Simulation summary

formula & symmetry & functional & result \\
\hline
Be₂GeSiN₄ & Pc, No. 7 & r2SCAN & unit cell volume 140.0 Å³; number of formula units Z 2; volume per atom 8.750 Å³ \\
InSbSe & Cm & r2SCAN+rVV10 & unit cell volume 353.6 Å³; number of atoms in the cell 12 \\